Calculated properties

## TaSi2 in Fddd
DFT (r2SCAN) results
volume of the unit cell: 349.4 Å³
number of formula units Z: 8

## cubic PdRuP in F-43m
vdW-DF-C09 results
volume of the unit cell (12 atoms): 172.0 Å³
volume per atom: 14.34 Å³

## orthorhombic IrRuGeSi in Cmmm
hybrid DFT (HSE06) results
volume of the unit cell (Z = 4): 213.6 Å³

## Zr2TaWC4 in P-1
DFT (PBEsol) results
volume of the unit cell: 92.14 Å³
number of atoms in the cell: 8

## orthorhombic Mo2V3NbSi4 in Amm2
DFT (PBEsol) results
volume of the unit cell (20 atoms): 275.2 Å³

## molybdenum
optB88-vdW results
volume of the unit cell (2 atoms): 31.90 Å³

## rhombohedral Sn2GePb2 in R-3m
MS2 results
volume of the unit cell (hexagonal axes): 1034 Å³
number of atoms in the cell: 30
volume per atom: 34.47 Å³

## tetragonal Fe2CaSi2 in I4/mmm
DFT (r2SCAN) results
volume of the unit cell (Z = 2): 158.0 Å³
volume per atom: 15.80 Å³

## Pb2In2O5 in Ima2
DFT (PBE) results
volume of the unit cell (36 atoms): 607.9 Å³

## rhombohedral CrCoO3 in R3c
DFT (r2SCAN) results
volume of the unit cell (hexagonal axes): 271.5 Å³
number of atoms in the cell: 30
volume per atom: 9.050 Å³

## RuAg3Co2 in P3m1
DFT (PBEsol) results
volume of the unit cell (6 atoms): 84.21 Å³
volume per atom: 14.04 Å³

## tetragonal Ga4Ti2Er in I4/mmm
DFT (PBE) results
volume of the unit cell (Z = 2): 248.4 Å³

## orthorhombic Sn2LiAs3 in Cmc2_1
DFT (r2SCAN) results
volume of the unit cell: 649.9 Å³
number of formula units Z: 4
volume per atom: 27.08 Å³

## monoclinic CuPbSrO3 in C2/c
MACE-MPA-0 (machine-learned potential) results
volume of the unit cell: 366.1 Å³
number of atoms in the cell: 24
volume per atom: 15.25 Å³

## BiNbSe2 in P-6m2
r²SCAN+rVV10 results
volume of the unit cell: 96.32 Å³
number of atoms in the cell: 4
volume per atom: 24.08 Å³

## tetragonal GaNb2 in I4/mmm
DFT (r2SCAN) results
volume of the unit cell: 102.7 Å³
number of formula units Z: 2
volume per atom: 17.12 Å³

## trigonal dititanium carbide in P-3m1
SCAN results
volume of the unit cell (Z = 1): 39.45 Å³

## tetragonal TiPbO2Te in P4mm
DFT (PBEsol) results
volume of the unit cell: 95.66 Å³
number of atoms in the cell: 5

## trigonal YLa3Se6 in P3m1
DFT (PBEsol) results
volume of the unit cell: 280.4 Å³
number of atoms in the cell: 10

## W2O3Se3 in Cmm2
DFT (PBEsol) results
volume of the unit cell: 421.2 Å³
number of atoms in the cell: 16

## orthorhombic rubidium tetrathiotungstate in Pnma
r²SCAN+rVV10 results
volume of the unit cell (28 atoms): 833.6 Å³

## tetragonal Pb2Ag6Ca in P4/mmm
MACE-MPA-0 (machine-learned potential) results
volume of the unit cell (Z = 1): 206.7 Å³

## TlAg(SeO3)2 in C2/c
DFT (r2SCAN) results
volume of the unit cell (Z = 4): 610.8 Å³
volume per atom: 15.27 Å³

## tetragonal HfSnPb2O6 in P4/mmm
SevenNet-l3i5 (machine-learned potential) results
volume of the unit cell (10 atoms): 141.7 Å³